CuC4N2H4Cl2 (space group C2/m), (20-1) slab, terminated by 2 H over 2 C, from the bulk band edges by r2SCAN+rVV10 => surface electron affinity χ 4.74 eV